Computed values

the orthorhombic CdSiN2 (100) surface in Pna21 (against: water) was studied in band alignment (HSE06, as a correction to r2SCAN+rVV10), where its margin for making hydrogen at pH 7 by HSE06 equals 0.99 eV, its margin for making oxygen at pH 7 by HSE06 equals 0.79 eV and its limiting margin for splitting neutral water by HSE06 at the most stable face equals 0.79 eV.